Crystal, Space group, Method, Remark, Total magnetic moment per formula unit [μB]
tetradymite-type Sb2Te2Se, R-3m, r²SCAN+rVV10, -, 0.00
orthorhombic FeRuPtAu5, Pmm2, SOGGA, another spin order may be lower, 4.21
Tl3MoCl7, Cm, r²SCAN+U+rVV10, -, 0.00
orthorhombic iodyl fluoride, Pnma, r²SCAN+D4, -, 0.00
ZrNbAl6, Cmmm, r2SCAN, -, 0.00
monoclinic HfVO4, P2/c, HSE06, the magnetic order is undecided, 0.00
monoclinic RbTl2LuF6, P21/c, PBE, -, 0.00
monoclinic LiBr3·H2O, Cm, r²SCAN+rVV10, -, 0.00
monoclinic Sr2MgTeO6, C2/m, r2SCAN, -, 0.00
rhombohedral Cs2Ta3I6Cl3, R-3, rev-vdW-DF2, -, 0.00
cubic Sr2ZnTeO6, Fm-3m, HSE06, -, 0.00
Fe2SeS2, P-1, r²SCAN+rVV10, the magnetic order is undecided, 0.47
tetragonal Ac2RhTl4In4, P4/mmm, r2SCAN, -, 0.00
tetragonal KCdAs, P4/nmm, r2SCAN, -, 0.00
rhombohedral AgCrTe2, R3m, PBE0, other calculations of this phase find no net moment, 3.0
ZrSb, P213, r²SCAN+rVV10, -, 0.00
lead-tin yellow type I (Pb2SnO4), P42/mbc, HSE06, -, 0.00
orthorhombic HgIn4Ge4Si5As6, Pmn21, r2SCAN, -, 0.00
monoclinic Ba3Fe2Ge4O14, C2, r²SCAN+U, -, 0.00
monoclinic LaCoN3, C2/m, r²SCAN+rVV10, -, 0.00
cubic GdPd4In, F-43m, PBEsol, another spin order may be lower, 7.01
MoIr2Pt6, P-31m, r2SCAN, -, 0.00
rhombohedral FeVMoO7, R3, r2SCAN, -, 0.00
monoclinic Pr7AlNb8O32, C2, r2SCAN, 4f moments left out, 0.00